First-principles data

Mg3ZnO4 (Cm)
functional: Boltzmann equation in r2SCAN
fraction of the phonon thermal conductivity carried by interband tunneling at 300 K (r2SCAN BTE): 0.59 %
κL,max/κL,min at 300 K (r2SCAN, BTE): 1.35
worst-direction phonon thermal conductivity kph at 300 K (Boltzmann transport, r2SCAN): 30.64 W m⁻¹ K⁻¹
r2SCAN Boltzmann-equation mean phonon linewidth relative to frequency at 300 K: 0.66 %
average κL (r2SCAN, 300 K): 34.7 W m⁻¹ K⁻¹

Ba2Pt3AgIn4 (P-4m2)
functional: r2SCAN meta-GGA
EFG tensor eigenvalue Vzz for Ba: -1.74 ×10²¹ V/m²
ηQ(Ba): 0.32
magnitude of e²qQ/h at the Ba site: 9.92 MHz
maximum barium nuclear quadrupole resonance (NQR) frequency: 5.04 MHz
EFG tensor eigenvalue Vzz for Ag: 9.95 ×10²¹ V/m²
ηQ(Ag): 0.00

C12H21ClN2O (P-1)
functional: r2SCAN+rVV10
magnitude of e²qQ/h at the Cl site: 7.00 MHz
maximum chlorine nuclear quadrupole resonance (NQR) frequency: 3.85 MHz

EuSbO2I (Cmcm)
functional: r2SCAN meta-GGA
μ_0M_s: 0.75 T

Ta2NbAsP2 (Amm2)
functional: PBEsol+DMFT
max. long-lived d moment (PM state): 0.057 Bohr magnetons
max. instantaneous d moment: 1.716 Bohr magnetons
quasiparticle mass enhancement: 1.033

amorphous B2O3/Li2O-doped SiO2 (16 mol% B2O3 and 7.4 mol% Li2O)
functional: r2SCAN+rVV10
remark: a learned potential made the glass
electronic dielectric constant: 2.28
ε_static: 4.56

sillenite Bi12SiO20, at the r2SCAN geometry
functional: LC-ωPBE
calculated band gap: 8.40 eV
expt.: band gap 3.25 eV (sillenite, single crystal)

YPt2GaGe (P4/nmm)
functional: r2SCAN meta-GGA
Y-4d N(EF) per eV per Y atom: 0.67
Pt-5d N(EF) per eV per Pt atom: 0.43
Ga-4s N(EF) per eV per Ga atom: 0.026
Ga-4p N(EF) per eV per Ga atom: 0.31
Ge-4s N(EF) per eV per Ge atom: 0.033
Ge-4p N(EF) per eV per Ge atom: 0.42

KGe6 (Cmcm)
functional: r2SCAN meta-GGA
electronic DOS in a window of about ±0.4 eV centered on the Fermi energy: 0.292 states/eV per atom

Ca2MgFeSi4O12 (C2)
functional: r2SCAN+U and HSE06
wavenumber of the most intense infrared band: 861 cm^-1
highest infrared intensity among the vibrational modes: 2146 km/mol
IR intensity summed over all modes: 14099 km/mol
maximum polar-mode LO frequency ωLO: 1136 cm^-1

Ag2BAsS4 (Pmn21)
functional: r2SCAN shifted to the HSE06 gap
calculated energy difference ΔE (absorption onset minus band gap): 0.10 eV
photon energy at which the direct absorption coefficient reaches 10 μm⁻¹: 2.44 eV
linear absorption coefficient (direct transitions, 589 nm): 2.5 per μm
ideal PCE at 0.5 μm absorber thickness (direct transitions only): 19.9 %

K2YO6I (Fm-3m), ε_biax = +3% in the (001) plane, all other strains zero
functional: r2SCAN meta-GGA
ΔE vs. the undeformed cell: 22.85 meV atom⁻¹
mean in-plane stress (negative in compression): 7.986 GPa

CaCe3Se2S2 (Cmmm), 1/1 SL
functional: PET-OMat-S (machine-learned potential)
modulus of rigidity (Hill average): 36.86 GPa
Hill-averaged Young's modulus: 92.01 GPa
highest zone-center phonon frequency of the computed cell: 237.3 cm^-1
Poisson's ratio νH in the Hill approximation: 0.248
longitudinal acoustic velocity (polycrystalline average): 4.400 km s⁻¹
vt (polycrystal): 2.547 km s⁻¹

a-Si0.4N0.4O0.2, Zr incorporated on the Si site (Zr(Si)), site average
functional: HSE06 hybrid DFT
remark: this method failed its lab check in oxides; a learned potential made the glass
E(-1/0) - E_VBM: 3.69 eV
E_CBM - E(-1/0): 1.00 eV

mullite-type YMn2O5
functional: HSE06 hybrid DFT
size of the largest magnetic moment inside any manganese atomic sphere: 3.27 Bohr magnetons
expt.: YMn2O5 (phase not stated): ordered moment 2.78 μB (for Mn, 4.2 K, Mn4+ site, helical order, neutron diffraction)

WC-type ZrTe, vanadium incorporated on the Zr sublattice, site fraction 1/18
functional: r2SCAN meta-GGA
spin polarization near the Fermi level: 26.06 %